We ran DFT (r2SCAN) on GeTaSi2C3Sn [Cm] and found that its average nearest-neighbor distance at the 4-coordinate Ta site is 2.280 angstrom.